First-principles data

Ag2CdSnSe2S2 in Fmm2, interstitial H
functional: DFT-HSE06
(+1/0) thermodynamic transition level above the valence band edge: 0.89 eV
(+1/0) thermodynamic transition level below the conduction band edge: 0.01 eV

anatase titania, Y atom occupying a Ti lattice site paired with a Mg atom occupying a Ti lattice site
functional: DFT-r2SCAN
metastable (-1/-2) thermodynamic transition level above the valence band edge: 0.92 eV
metastable (-2/-3) thermodynamic transition level above the valence band edge: 0.41 eV